Q: What does SevenNet-0 (machine-learned potential) give for Cu$_{3}$InSe$_{4}$ in I-42m?
A: The unit cell volume (16 atoms) is 370.5 Å³.

Task: estimate the r2SCAN+D4 result for bismuth selenide chloride in P3m1.
Answer: unit cell volume (Z = 1) 90.17 Å³

Task: estimate the r2SCAN result for PdPtAu2 in P4/mmm.
Answer: unit cell volume 64.92 Å³ and number of formula units Z 1

Q: What does AIREBO (force field) give for hexagonal diamond (carbon)?
A: The unit cell volume is 22.50 Å³ and the number of atoms in the cell is 4.

Q: What does r2SCAN+D3(BJ) give for W$_{2}$Mo$_{2}$S$_{5}$Te$_{3}$ in P3m1?
A: The unit cell volume is 244.3 Å³, the number of formula units Z is 1 and the volume per atom is 20.35 Å³.

Task: estimate the r2SCAN result for Zr$_{3}$Te in I-4.
Answer: unit cell volume 735.0 Å³ and number of formula units Z 8

Task: estimate the PBE result for Bi5SbAs6 in Cm.
Answer: unit cell volume (24 atoms) 697.8 Å³ and volume per atom 29.08 Å³

Task: estimate the PBEsol result for TaRh in Cmcm.
Answer: unit cell volume (Z = 4) 126.1 Å³

Q: What does r2SCAN give for Y2ScAgC in P4/mmm?
A: The unit cell volume is 108.6 Å³ and the number of atoms in the cell is 5.

Q: What does HSE06 give for Ti$_{3}$MoAl$_{2}$C$_{2}$ in P3m1?
A: The unit cell volume is 107.5 Å³, the number of atoms in the cell is 8 and the volume per atom is 13.43 Å³.

Task: estimate the PET-OMAD-S (machine-learned potential) result for KNaAg2C4N4 in P2/m.
Answer: unit cell volume 242.1 Å³, number of formula units Z 1 and volume per atom 20.18 Å³

Task: estimate the r2SCAN result for Mg2ZnAsN in P4/mmm.
Answer: unit cell volume (5 atoms) 72.90 Å³ and volume per atom 14.58 Å³

Task: estimate the PBEsol result for moly disilicide in Fm-3m.
Answer: unit cell volume 195.3 Å³ and number of atoms in the cell 12

Q: What does r2SCAN give for CaMgSn in F-43m?
A: The unit cell volume is 340.4 Å³ and the number of formula units Z is 4.

Task: estimate the HSE06 result for Sr$_{2}$RuBiO$_{6}$ in Fm-3m.
Answer: unit cell volume 584.3 Å³, number of atoms in the cell 40 and volume per atom 14.61 Å³

Q: What does r2SCAN give for Ba2PtSe in R-3m?
A: The unit cell volume (hexagonal axes) is 416.6 Å³, the number of atoms in the cell is 12 and the volume per atom is 34.72 Å³.

Q: What does PBEsol+D3 give for ordered InSe$_{0.5}$S$_{0.5}$ in R3m?
A: The unit cell volume (hexagonal axes) is 315.3 Å³ and the number of atoms in the cell is 12.

Q: What does MACE-MPA-0 (machine-learned potential) give for Al$_{8}$PAs$_{3}$Sb$_{4}$ in C2?
A: The unit cell volume is 826.7 Å³ and the number of formula units Z is 2.

Task: estimate the PBEsol result for BaScAuTe3 in Cmcm.
Answer: unit cell volume (24 atoms) 698.0 Å³ and volume per atom 29.08 Å³

Q: What does LDA give for Nb2Cr2CN in P4mm?
A: The unit cell volume is 65.63 Å³ and the number of formula units Z is 1.

Q: What does PBE give for SnSiGe$_{2}$ in Cm?
A: The unit cell volume is 206.6 Å³ and the number of formula units Z is 2.

Q: What does r2SCAN give for Zr4CoPd in P4/mcc?
A: The unit cell volume (12 atoms) is 230.5 Å³.

Task: estimate the r2SCAN result for Mg$_{3}$Pd$_{2}$Ga$_{7}$ in R-3m.
Answer: unit cell volume (hexagonal axes, Z = 3) 625.3 Å³

Task: estimate the r2SCAN result for NaB$_{4}$N$_{4}$H in P2$_{1}$/c.
Answer: unit cell volume (Z = 4) 428.4 Å³ and volume per atom 10.71 Å³

Q: What does SevenNet-l3i5 (machine-learned potential) give for CuIn$_{3}$Sb$_{2}$S$_{2}$ in P-4m2?
A: The unit cell volume (8 atoms) is 227.8 Å³.

Task: estimate the r2SCAN+rVV10 result for Dy2CF2 in P-3m1.
Answer: unit cell volume (5 atoms) 72.05 Å³

Q: What does vdW-DF-C09 give for GeBi2Te4 in R-3m?
A: The unit cell volume (hexagonal axes) is 675.6 Å³ and the number of formula units Z is 3.

Task: estimate the r2SCAN result for Ir$_{2}$Ni in Immm.
Answer: unit cell volume 78.22 Å³ and number of formula units Z 2

Task: estimate the PBEsol result for ordered Sr$_{0.25}$Ca$_{0.75}$O in Pm-3m.
Answer: unit cell volume 115.6 Å³, number of atoms in the cell 8 and volume per atom 14.45 Å³

Task: estimate the PBEsol result for Al$_{4}$NPAs$_{2}$ in R3m.
Answer: unit cell volume (hexagonal axes, Z = 3) 453.3 Å³

Q: What does PBEsol give for In3GaN3As in P3m1?
A: The unit cell volume (8 atoms) is 135.8 Å³.

Q: What does PET-OMAD-S (machine-learned potential) give for LuInN2 in P4/mmm?
A: The unit cell volume is 50.85 Å³ and the number of formula units Z is 1.